Simulation summary

| Crystal | Symmetry | Method | Result |
|---|---|---|---|
| Cu2FeGeS4 | Pmn21 | HSE | calculated smallest direct band-gap energy Eg,dir 2.08 eV |
| Rb2NaMoCl6 | Fm-3m | HSE | calculated smallest direct band-gap energy Eg,dir 3.65 eV; density ρ 2.99 g/cm³; energy relative to competing phases -10 meV/atom |